LaPt₂/CdTe (110); r2SCAN; energy per unit interface area: -0.09 J m⁻²
V₁₀Ge₆N in P3̄1m; r2SCAN; Drude plasma energy ħΩ_p: 1.41 eV; root mean square (RMS) electron velocity on the Fermi surface: 1.20 ×10⁵ m/s; ρ_0 × λ: 33.1 ×10⁻¹⁶ Ω m²; minimum unscreened plasma frequency: 1.31 eV; largest principal value of ω_p: 1.59 eV; ρλ product along the best axis: 25.4 ×10⁻¹⁶ Ω m²